strontium metaborate [P21/c, no. 14]; r2SCAN; total magnetic moment per formula unit 0.00 μB
LuHfO2N [Pnma, no. 62]; r2SCAN+rVV10; net moment per formula unit 0.00 μB
SrCaFeNbO6 [F-43m, no. 216]; HSE06 (remark: not the ground state); magnetic moment per formula unit 5.0 μB
ilmenite-type manganese metagermanate [R-3, no. 148]; HSE06; M_tot 0.00 μB per formula unit
MgTi5O10 [P21, no. 4]; r2SCAN+U; magnetic moment per formula unit 0.00 μB
MgVF6 [Fm-3m, no. 225]; LDA (remark: another spin order may be lower); total spin moment per formula unit 1.00 μB
Cs3SbSe3 [P213]; r2SCAN+rVV10; total magnetization per formula unit 0.00 Bohr magnetons
AgGa2Cl8 [C2/m]; r2SCAN+rVV10 (remark: the magnetic order is undecided); total spin moment 0.00 μB/formula unit
ThNH [R-3m, no. 166]; r2SCAN+rVV10; net moment per formula unit 0.00 μB
Sr2Zn2As3 [C2/m, no. 12]; r2SCAN; magnetic moment 0.00 μB per formula unit
Ni4TiS4 [I-42m]; r2SCAN; magnetic moment 0.00 μB/formula unit
FeCo6Al5 [Cmmm, no. 65]; r2SCAN; magnetic moment 0.00 μB/formula unit